Simulation summary

compound, symmetry, system, theory, remark, result
MgAl2Si2 (magnesium aluminum silicide), #164, -, r²SCAN, -, λe-ph 0.26; relative contribution of the three lowest phonon branches to λ 46 %; Tc 0.00 K; Tc (anisotropic) 0.00 K; electronic heat capacity coefficient renormalised by electron-phonon coupling 2.0 mJ/(K² mol of formula units); electronic density of states N(EF) for both spin directions 0.13 per eV per atom
KNbMoO6 (potassium niobium molybdenum oxide), #100, (110)-oriented surface, r2SCAN+rVV10, perhaps lowered by a distortion, surface energy per unit area 0.79 J/m2
PtSi2 (platinum silicide), #12, -, r²SCAN, -, C11 283 GPa; C12 109 GPa; C13 95.7 GPa; C22 253 GPa; C23 134 GPa; C33 242 GPa
Li3Mn2USe6 (lithium manganese uranium selenide), #12, -, r²SCAN, -, calculated bandgap 0.40 eV
Ra2ZnP2, Ibam, -, r2SCAN+rVV10, -, energy above hull (E_hull) 0.0 meV/atom; cohesive energy of the solid 3.41 eV atom⁻¹; mass density 6.36 g cm⁻³; ΔEf with SOC -0.985 eV atom⁻¹
Y5Ga3, P63/mcm, -, r²SCAN, -, highest magnetic moment on any atom 0.08 μ_B; magnetisation μ0M 0.05 T; abs((N_↑ − N_↓)/(N_↑ + N_↓)) at EF 1 %
CuMg5O6 (copper magnesium oxide), #12, -, r2SCAN + SOC, -, m_orb(Cu) for M ∥ b 0.029 μ_B; m_orb(Cu) for M ∥ [0.99 0 1] 0.029 μ_B
defect chalcopyrite MnGa2S4, -, -, r²SCAN, -, C16 -2.3 GPa
beta-Ga2O3, -, substitutional fluorine impurity at the oxygen site complexed with a substitutional sulfur impurity at the oxygen site (F_O–S_O), r²SCAN, the host may rearrange around F_O–S_O(+5); F_O–S_O(+5) may not be converged, (5+/3+) level relative to the valence band maximum -0.01 eV
monoclinic ZnAs2(010)/cubic GaN(110) interface, -, -, r2SCAN+rVV10, -, ideal work of separation 0.51 J/m2; shortest film–substrate distance 2.02 Å; dipole potential step across the interface 0.22 eV
TaIrCo4 intermetallic, #216, "substitutional rhodium impurity at the cobalt site (Rh_Co), 1-in-16 replacement", HSE06, -, net spin magnetic moment per cell 30.95 μ_B; largest local magnetic moment (spin contribution) 2.137 μ_B
ScZrRuAg intermetallic, #99, -, r²SCAN, -, unscreened free-electron (Drude) plasma energy 4.46 eV; smallest eigenvalue of the unscreened plasma frequency tensor 4.37 eV; lowest plasmon frequency 12.10 eV; solar absorptance of an opaque sample 46 %; luminous transmittance of a 10 nm thick film 28 %; width of the energy range where the principal components of Re ε differ in sign 0.00 eV
TiNbMo intermetallic, #42, -, r²SCAN, -, electron occupation of the 3d subshell per titanium atom 2.8; normalized first moment of the occupied Ti 3d projected density of states about EF -1.24 eV; electron occupation of the 4d subshell per niobium atom 4.3; normalized first moment of the occupied Nb 4d projected density of states about EF -1.85 eV; electron occupation of the 4d subshell per molybdenum atom 5.3; normalized first moment of the occupied Mo 4d projected density of states about EF -2.13 eV
Ta3O2 (tantalum oxide), #39, -, r2SCAN+rVV10, -, bulk elastic modulus 210 GPa
YZr2Te3 (yttrium zirconium telluride), #189, -, r2SCAN+rVV10, -, mass density 7.07 g cm⁻³; decomposition energy ΔEd (compound minus competing phases) 86 meV/atom; cohesive energy of the solid 5.15 eV atom⁻¹; density of states at the Fermi level 0.66 per eV per atom
CuFeBr2I2, #1, -, PBEsol, -, hole effective mass (harmonic mean over directions) 1.194 m_0; largest local magnetic moment (spin contribution) 3.468 μ_B
MnFe3Co2, Cmmm, "(010) surface, 17.9 Å film", HSE06, doubtful: it includes the strain energy of another functional's geometry, surface energy per unit area 2.75 J/m2
ScZrS2 (scandium zirconium sulfide), #160, -, r²SCAN, -, Re εr at 633 nm wavelength -8.2; imaginary part of the dielectric constant at a wavelength of 633 nm 15
SrDy2O4 (strontium dysprosium oxide), #62, -, r²SCAN, -, phonon free energy at 50 K 51 meV/atom; phonon free energy at 100 K 49 meV/atom; phonon free energy at 200 K 37 meV/atom; phonon free energy at 298 K 16 meV/atom; phonon free energy at 600 K -88 meV/atom; phonon free energy at 1000 K -282 meV/atom
Ca4RhZn intermetallic, #15, -, r²SCAN, -, electron occupation of the 4d subshell per rhodium atom 9.0; normalized first moment of the occupied Rh 4d projected density of states about EF -1.94 eV; electron occupation of the 3d subshell per zinc atom 10; normalized first moment of the occupied Zn 3d projected density of states about EF -7.28 eV
Ag2BeSnSe4, I-4, "Be on Sn's site, in the growth that favours it most", r2SCAN+rVV10 with HSE06 band edges, further charges may be stable, E_form (EF at midgap) 1.22 eV
Ti3AlC2N2, P3m1, -, HSE06, -, density of states within about 0.2 eV of the Fermi energy 0.247 states/eV per atom
Ta2Nb3Al intermetallic, #65, -, r²SCAN, "metallic, and in good metals electrons carry most of the heat", bulk/shear modulus ratio 3.52; longitudinal sound velocity 4.81 km s⁻¹; transverse sound velocity 2.19 km s⁻¹; Debye velocity 2.46 km s⁻¹; T_Debye 282 K; κ_min 0.75 W/(m·K)
KDyMgBr6 (potassium dysprosium magnesium bromide), #163, -, r2SCAN+rVV10 shifted to the HSE06 gap, -, ordinary refractive index at 589 nm 1.81; refractive index along the c axis at 589 nm 1.78